Simulation summary

Compound	Symmetry	Case	Theory	Result
Ti<sub>5</sub>Hg<sub>3</sub> (2 2 1)	#65	slab: large	r2SCAN	r²SCAN adsorption energy of H -1.25 eV
LiPd<sub>2</sub>Tl (1 1 2)	#139	-	r2SCAN	r²SCAN adsorption energy of H -0.58 eV; r²SCAN adsorption energy of S -1.225 eV; r²SCAN adsorption energy difference ΔE_H* − ΔE_S* 0.64 eV
Hf<sub>4</sub>AlC<sub>2</sub> (0 0 1)	#63	-	r2SCAN	r²SCAN adsorption energy of H -1.49 eV
Mg<sub>4</sub>Ta<sub>6</sub>Mo<sub>6</sub>InGeC<sub>9</sub> (0 0 1)	#8	-	r2SCAN	r²SCAN adsorption energy of H -0.27 eV; r2SCAN E<sub>ad</sub>(OH) -1.92 eV; difference in adsorption energy (H minus OH) at the r2SCAN level 1.65 eV